Simulation summary

With PET-MAD, on structures that it relaxed and DFT didn't, we obtain for a (110) slab of α-MoSi2 [#139] (remark: on (110), with the saddle 0.39 eV below the gas) a H2 dissociation barrier starting from the gas-phase molecule, with energies and relaxed structures from a machine-learned interatomic potential of 0.00 eV.